Calculated properties

Within r2SCAN+rVV10, Nb3B4 (001) with a LaSe (100) overlayer is found to have a work of separation per unit area of 1.93 J m-2, a minimum distance across the interface d_min of 2.58 Å and a work function difference (LaSe minus Nb3B4) of -1.79 eV.
orthorhombic TaTiCN (Pmm2) was studied in PBEsol, where its mean density of states in a window of roughly ±0.2 eV centred on E_F equals 0.796 states/eV per atom, its average Fermi velocity equals 2.645 10⁵ m/s, its isotropic shear modulus μ (Hill approximation) equals 134.6 GPa, its E_Hill equals 347.2 GPa, its direction-averaged Drude plasma frequency equals 4.083 eV and its bulk resistivity × MFP, directional mean equals 9.125 10⁻¹⁶ Ω m².
Within r2SCAN, tetragonal ordered SrNi2Sn0.5Ge1.5 (P-4m2) is found to have a Ni 3d PDOS per atom integrated over occupied states of 8.9, a mean energy of the filled nickel 3d states measured from the Fermi level of -1.83 eV, a Sn 5s PDOS per atom integrated over occupied states of 1.5, a mean energy of the filled tin 5s states measured from the Fermi level of -7.69 eV, a Sn 5p PDOS per atom integrated over occupied states of 3.0 and a mean energy of the filled tin 5p states measured from the Fermi level of -3.20 eV.
Experiment gives Ta (Im-3m) a bulk modulus of 194 GPa (isothermal, pressure derivative fixed from ultrasonics, diamond anvil cell XRD). Ta (Im-3m) was studied in r2SCAN+rVV10, where its B_0 equals 208 GPa.
Within r2SCAN + spin-orbit coupling, holes in CsNa3Li12Ge4O16 (I4/m) is found to have a peak τ-scaled power factor σS²/τ at room temperature of 7.7 ×10¹⁰ W/(m K² s), a peak τ-scaled power factor σS²/τ at 600 K of 10 ×10¹⁰ W/(m K² s) and a peak τ-scaled power factor σS²/τ at 900 K of 11 ×10¹⁰ W/(m K² s).
BaBiO3 (20-1) with a rhombohedral MoS2 (0001) overlayer was studied in r2SCAN+rVV10, where its work of separation per unit area equals 0.291 J m-2, its minimum distance across the interface d_min equals 3.17 Å and its dipole-induced potential shift at the interface equals 1.17 eV.
Within r2SCAN, tetragonal MgZr2Pd3 (P4/mmm) is found to have a mean Mg Bader volume of 5.9 Å^3, a mean Zr Bader volume of 14.2 Å^3 and a mean Pd Bader volume of 24.1 Å^3.
La on Ca's site in rock-salt CaSe (Fm-3m) (in the growth that favours it most) was studied in r2SCAN+rVV10 with HSE06 band edges, where its charge-state +1 formation energy (E_F at the VB maximum) equals -2.10 eV and its charge-state 0 formation energy (E_F at the VB maximum) equals 0.82 eV.
Within HISS+SOC, the (10-10) surface plane of rhombohedral RbLi2SbBr6 (R-3) (7.9 Å film) (remark: doubtful: it includes the strain energy of another functional's geometry) is found to have a surface formation energy of 0.12 J m-2.
the MgGeP2 (001)/ZnSnAs2 (100) heterojunction was studied in r2SCAN+rVV10 with HSE06 band edges (remark: not checked against measurements), where its hole barrier from MgGeP2 into ZnSnAs2 equals -0.82 eV and its electron barrier from ZnSnAs2 into MgGeP2 equals 0.62 eV.
cubic Dy3Au3Sb4 (I-43d) was studied in r2SCAN shifted to the HSE06 gap, where its direct optical absorption coefficient α at λ = 589 nm equals 78 per μm and its ideal solar cell efficiency η (thickness L = 0.5 μm, direct absorption) equals 23.1 %.
Within strained cells' levels (r2SCAN, without spin-orbit coupling), rhombohedral TlInSe2 (R3m) (temperature: 300, bands: hse06, carriers: electrons, doping: 19) is found to have a deformation potential constant E_1 for electrons of 0.7 eV.
Within r2SCAN+rVV10 shifted to the HSE06 gap, orthorhombic Rb2AuBr (Cmcm) is found to have a theoretical absorption threshold measured from the band-gap energy of 0.98 eV and an ideal solar cell efficiency η (thickness L = 0.5 μm, direct absorption) of 9.3 %.
Within HSEsol, tetragonal NaAcPb2S4 (I4/mmm) is found to have a m_e* of 0.18 m_e.
Within HSE06, CsRbC2N2 (Pm) (1 + 1 superlattice) is found to have a mean separation ⟨d⟩ between cesium and its 8 closest neighbors of 3.389 Å and a mean separation ⟨d⟩ between rubidium and its 8 closest neighbors of 3.332 Å.
rhombohedral Ta2GeC (R3m) was studied in PBEsol, where its lowest Γ-point phonon frequency excluding acoustic modes (imaginary reported as negative) equals 152.7 cm⁻¹.
Within r2SCAN, cubic Ti3PSe3 (I4132) is found to have an electric field gradient asymmetry η at the selenium nucleus of 0.17.
orthorhombic Y4NiGe8 (Pmm2) was studied in r2SCAN, where its ratio of absorption cross-section to particle volume for a small sphere suspended in water at wavelengths of 400 to 700 nm equals 16 μm²/μm³ and its ratio of absorption cross-section to particle volume for a small sphere suspended in water at wavelengths of 700 to 1350 nm equals 6.4 μm²/μm³.
Within r2SCAN+U, LiMnInF6 (P42nm) is found to have a saturation magnetization of 0.52 T.
Within r2SCAN, the 121Sb Mössbauer spectrum of Ca2Pt4Ga3Sb (P-4m2) is found to have a Sb Mössbauer isomer shift with respect to InSb of 1.63 mm/s, an antimony nuclear quadrupole coupling e²Qq of 4.58 mm/s, a principal EFG component V_zz at the Sb site of -10.4 ×10²¹ V/m² and an electric field gradient asymmetry η at the antimony nucleus of 0.00.
Cu2BiAlOSe3 (P1) was studied in r2SCAN, where its lowest Γ-point phonon frequency excluding acoustic modes (imaginary reported as negative) equals 48.20 cm⁻¹.
Within r2SCAN+rVV10 with HSE06 band edges, H at an interstitial site (H_i) in cubic Tl3VSe4 (I-43m) (in the growth that favours it most) is found to have a charge-state +1 formation energy (E_F at the VB maximum) of 0.25 eV, a charge-state 0 formation energy (E_F at the VB maximum) of 1.63 eV and a charge-state -1 formation energy (E_F at the VB maximum) of 3.62 eV.
Within r2SCAN+rVV10, monoclinic Cu2MnSnTe3S (Cm) is found to have a shortest Cu–S bond length of 2.27 Å, a shortest Mn–S bond length of 2.40 Å, a shortest Sn–S bond length of 2.51 Å and a shortest Cu–Te bond length of 2.57 Å.
Within r2SCAN + spin-orbit coupling, electron transport in tetragonal K2Na(NH2)3 (P42/m) is found to have a peak τ-scaled power factor σS²/τ at room temperature of 2.8 ×10¹⁰ W/(m K² s), a peak τ-scaled power factor σS²/τ at 600 K of 8.2 ×10¹⁰ W/(m K² s) and a peak τ-scaled power factor σS²/τ at 900 K of 15 ×10¹⁰ W/(m K² s).